Computed values

We ran r2SCAN+rVV10 on thallium copper niobium sulfide (Tl2CuNbS4) in Fddd and found that its average volume of thallium atoms by Bader partitioning is 30.6 Å3, its average volume of copper atoms by Bader partitioning is 13.4 Å3, its average volume of niobium atoms by Bader partitioning is 13.5 Å3 and its average volume of sulfur atoms by Bader partitioning is 28.6 Å3. We ran r2SCAN on NASICON-type Na3Sc2P3O12 in Cc and found that its average volume of sodium atoms by Bader partitioning is 8.9 Å3, its average volume of scandium atoms by Bader partitioning is 8.3 Å3, its average volume of phosphorus atoms by Bader partitioning is 2.8 Å3 and its average volume of oxygen atoms by Bader partitioning is 16.7 Å3. When TiNbWIr in F-43m is calculated with r2SCAN, the average volume of titanium atoms by Bader partitioning is 9.2 Å3, the average volume of niobium atoms by Bader partitioning is 13.0 Å3, the average volume of tungsten atoms by Bader partitioning is 19.0 Å3 and the average volume of iridium atoms by Bader partitioning is 21.9 Å3. We ran r2SCAN on Mg6Ir2Zn intermetallic in P42/mnm and found that its average volume of magnesium atoms by Bader partitioning is 6.4 Å3, its average volume of iridium atoms by Bader partitioning is 46.3 Å3 and its average volume of zinc atoms by Bader partitioning is 20.3 Å3.